First-principles data

r²SCAN+rVV10 with HSE06 band edges predicts that a Ba substitutional on Cs in Cs2TeI6 (cesium hexaiodotellurate) (space group Fm-3m, no. 225) (remark: further charges may be stable) has an unpaired electron number in the q = +1 state of 0.00 and an unpaired electron number in the q = 0 state of 1. r²SCAN with HSE06 band edges predicts that a Ge-site vacancy in wurtzite-stannite CZGS (space group Pmn21, no. 31) has an unpaired electron number in the q = +2 state of 0.00, an unpaired electron number in the q = +1 state of 1, an unpaired electron number in the q = 0 state of 0.00, an unpaired electron number in the q = -2 state of 2 and an unpaired electron number in the q = -3 state of 1. r²SCAN with HSE06 band edges gives a Mo antisite on the Y site in Y2Mo3O12 (yttrium molybdate) (space group Pba2, no. 32) (Wyck. 4c, x/a = 0.19, y/b = 0.5, z/c = 0.47) an unpaired electron number in the q = +3 state of 0.00, an unpaired electron number in the q = +2 state of 1, an unpaired electron number in the q = +1 state of 2 and an unpaired electron number in the q = 0 state of 3. r²SCAN+rVV10 with HSE06 band edges gives an In antisite on the Se site in AgIn5Se8 (space group P-42m, no. 111) (Wyckoff 4n, x = 0.28, y = 0.28, z = 0.88) an unpaired electron number in the q = +2 state of 1, an unpaired electron number in the q = +1 state of 0.00 and an unpaired electron number in the q = 0 state of 1. r²SCAN+rVV10 with HSE06 band edges predicts that a P antisite on the Cd site in chalcopyrite cadmium tin diphosphide has an unpaired electron number in the q = +3 state of 0.00, an unpaired electron number in the q = +2 state of 1, an unpaired electron number in the q = +1 state of 0.00, an unpaired electron number in the q = 0 state of 1 and an unpaired electron number in the q = -1 state of 0.00. r²SCAN with HSE06 band edges gives the Al self-interstitial in θ-aluminum trifluoride an unpaired electron number in the q = +3 state of 0.00, an unpaired electron number in the q = +2 state of 1, an unpaired electron number in the q = +1 state of 0.00, an unpaired electron number in the q = 0 state of 1 and an unpaired electron number in the q = -1 state of 0.00. r²SCAN with HSE06 band edges gives a H substitutional in diamond-cubic germanium (remark: further charges may be stable) an unpaired electron number in the q = 0 state of 1, an unpaired electron number in the q = -1 state of 0.00, an unpaired electron number in the q = -2 state of 1 and an unpaired electron number in the q = -3 state of 0.00. r²SCAN+rVV10 with HSE06 band edges gives a Bi-site vacancy in Ba2MgBiSb (space group Cmc21, no. 36) an unpaired electron number in the q = +2 state of 1, an unpaired electron number in the q = +1 state of 0.00 and an unpaired electron number in the q = 0 state of 1. r²SCAN with HSE06 band edges gives a La substitutional on Ba in Ba2Si3O8 (dibarium trisilicate) (space group P21/c, no. 14) (4e site (0.08, 0.23, 0.11)) (remark: further charges may be stable) an unpaired electron number in the q = +1 state of 0.00 and an unpaired electron number in the q = 0 state of 1. r²SCAN with HSE06 band edges predicts that a Mg substitutional on Ta in B-tantalum(V) oxide has an unpaired electron number in the q = +2 state of 1, an unpaired electron number in the q = +1 state of 0.00, an unpaired electron number in the q = 0 state of 1, an unpaired electron number in the q = -1 state of 0.00 and an unpaired electron number in the q = -3 state of 0.00. r²SCAN with HSE06 band edges gives a Ba substitutional on Rb in RbYO2 (space group R-3m, no. 166) (remark: further charges may be stable) an unpaired electron number in the q = +1 state of 0.00 and an unpaired electron number in the q = 0 state of 1. r²SCAN with HSE06 band edges predicts that a N antisite on the Ga site in chalcopyrite Ga0.5Al0.5N (remark: further charges may be stable) has an unpaired electron number in the q = +2 state of 0.00, an unpaired electron number in the q = +1 state of 1, an unpaired electron number in the q = 0 state of 0.00, an unpaired electron number in the q = -1 state of 1 and an unpaired electron number in the q = -3 state of 1.